Simulation summary

trigonal SrTlSbI6 (P312, no. 149) was studied in r²SCAN+rVV10, where its Sb-site Vzz equals -0.016 ×10²¹ V/m², its Sb quadrupolar asymmetry parameter ηQ equals 0.00, its size of the Sb NMR quadrupolar coupling CQ equals 0.213 MHz, its highest Sb NQR frequency equals 0.064 MHz, its I-site Vzz equals 39.0 ×10²¹ V/m² and its I quadrupolar asymmetry parameter ηQ equals 0.46. monoclinic AuRb6I3Cl2 (C2/m, no. 12) was studied in r²SCAN+rVV10, where its Cl-site Vzz equals -0.73 ×10²¹ V/m², its Cl quadrupolar asymmetry parameter ηQ equals 0.38, its size of the Cl NMR quadrupolar coupling CQ equals 1.44 MHz and its highest Cl NQR frequency equals 0.735 MHz. K2TlLaCl6 (P21/c) was studied in r²SCAN+rVV10, where its La-site Vzz equals 2.84 ×10²¹ V/m², its La quadrupolar asymmetry parameter ηQ equals 0.14, its size of the La NMR quadrupolar coupling CQ equals 14.2 MHz and its highest La NQR frequency equals 3.03 MHz. Within r²SCAN+rVV10, triclinic C12H14BrCuN2 (P-1, no. 2) is found to have a Cu-site Vzz of 14.2 ×10²¹ V/m², a Cu quadrupolar asymmetry parameter ηQ of 0.40, a size of the Cu NMR quadrupolar coupling CQ of 75.7 MHz, a highest Cu NQR frequency of 38.8 MHz, a Br-site Vzz of 11.1 ×10²¹ V/m² and a Br quadrupolar asymmetry parameter ηQ of 0.24. Within r²SCAN+rVV10, orthorhombic Hg2CsS2Cl (Pmmn, no. 59) is found to have a Cs-site Vzz of 11.8 ×10²¹ V/m², a Cs quadrupolar asymmetry parameter ηQ of 0.28, a size of the Cs NMR quadrupolar coupling CQ of 0.981 MHz, a highest Cs NQR frequency of 0.209 MHz, a Cl-site Vzz of 0.96 ×10²¹ V/m² and a Cl quadrupolar asymmetry parameter ηQ of 0.70. Within r²SCAN+U, triclinic CoSb3P6O24 (P1, no. 1) is found to have a Co-site Vzz of 22.9 ×10²¹ V/m², a Co quadrupolar asymmetry parameter ηQ of 0.07, a size of the Co NMR quadrupolar coupling CQ of 232 MHz and a highest Co NQR frequency of 49.8 MHz. Within r2SCAN, tetragonal Ir6MnMo (P4/mmm, no. 123) is found to have a Mo-site Vzz of -1.26 ×10²¹ V/m², a Mo quadrupolar asymmetry parameter ηQ of 0.00, a size of the Mo NMR quadrupolar coupling CQ of 0.671 MHz, a highest Mo NQR frequency of 0.201 MHz, a Mn-site Vzz of -1.08 ×10²¹ V/m² and a Mn quadrupolar asymmetry parameter ηQ of 0.00. Within r2SCAN, orthorhombic IrSc3C4 (Immm, no. 71) is found to have a C-site Vzz of 1.88 ×10²¹ V/m² and a C quadrupolar asymmetry parameter ηQ of 0.83.